{"formula": "trigonal Mg₂ZnO₃", "sg": "P3̄m1", "xc": "DFT-r2SCAN", "strongest IR peak position [cm⁻¹]": 384, "IR intensity of the most intense mode [km/mol]": 1544, "ΣI_IR [km/mol]": 3682, "frequency of the highest polar LO mode [cm⁻¹]": 689}
{"formula": "rhombohedral silver chromium diselenide (AgCrSe₂)", "sg": "R3m", "xc": "r2SCAN and HSE06", "strongest IR peak position [cm⁻¹]": 235, "IR intensity of the most intense mode [km/mol]": 586, "ΣI_IR [km/mol]": 768, "frequency of the highest polar LO mode [cm⁻¹]": 272}
{"formula": "orthorhombic Ho₂SiO₄S", "sg": "Pbcm", "xc": "DFT-r2SCAN", "strongest IR peak position [cm⁻¹]": 962, "IR intensity of the most intense mode [km/mol]": 924, "ΣI_IR [km/mol]": 5909, "frequency of the highest polar LO mode [cm⁻¹]": 1022}
{"formula": "monoclinic BaI₂·2H₂O", "sg": "C2/c", "xc": "DFT-r2SCAN", "strongest IR peak position [cm⁻¹]": 3560, "IR intensity of the most intense mode [km/mol]": 1917, "ΣI_IR [km/mol]": 6185, "frequency of the highest polar LO mode [cm⁻¹]": 3584}
{"formula": "Bi2ScAlO6", "sg": "P21/c", "xc": "DFT-r2SCAN", "strongest IR peak position [cm⁻¹]": 41, "IR intensity of the most intense mode [km/mol]": 1615, "ΣI_IR [km/mol]": 12306, "frequency of the highest polar LO mode [cm⁻¹]": 637}
{"formula": "WMo2Te4Se2", "sg": "P3m1", "xc": "r2SCAN+rVV10 and r2SCAN", "strongest IR peak position [cm⁻¹]": 241, "IR intensity of the most intense mode [km/mol]": 331, "ΣI_IR [km/mol]": 620, "frequency of the highest polar LO mode [cm⁻¹]": 296}
{"formula": "monoclinic W₆PCl₁₇", "sg": "C2", "xc": "r2SCAN+U+rVV10 and PBEsol+U", "strongest IR peak position [cm⁻¹]": 332, "IR intensity of the most intense mode [km/mol]": 582, "ΣI_IR [km/mol]": 2750, "frequency of the highest polar LO mode [cm⁻¹]": 401}
{"formula": "orthorhombic CaSn₂O₅", "sg": "Cmcm", "xc": "DFT-r2SCAN", "strongest IR peak position [cm⁻¹]": 478, "IR intensity of the most intense mode [km/mol]": 891, "ΣI_IR [km/mol]": 5559, "frequency of the highest polar LO mode [cm⁻¹]": 748}
{"formula": "triclinic BaAl₂GeS₆", "sg": "P1", "xc": "DFT-r2SCAN", "strongest IR peak position [cm⁻¹]": 454, "IR intensity of the most intense mode [km/mol]": 657, "ΣI_IR [km/mol]": 3806, "frequency of the highest polar LO mode [cm⁻¹]": 505}
{"formula": "tetragonal barium ditelluride (BaTe₂)", "sg": "I4/mcm", "xc": "r2SCAN+rVV10 and r2SCAN", "strongest IR peak position [cm⁻¹]": 106, "IR intensity of the most intense mode [km/mol]": 161, "ΣI_IR [km/mol]": 253, "frequency of the highest polar LO mode [cm⁻¹]": 130}
{"formula": "trigonal CaPdSeO₆", "sg": "P312", "xc": "DFT-r2SCAN", "strongest IR peak position [cm⁻¹]": 510, "IR intensity of the most intense mode [km/mol]": 2722, "ΣI_IR [km/mol]": 5433, "frequency of the highest polar LO mode [cm⁻¹]": 710}
{"formula": "monoclinic lithium azide (LiN₃)", "sg": "C2/m", "xc": "DFT-r2SCAN", "strongest IR peak position [cm⁻¹]": 2215, "IR intensity of the most intense mode [km/mol]": 1276, "ΣI_IR [km/mol]": 2325, "frequency of the highest polar LO mode [cm⁻¹]": 2302}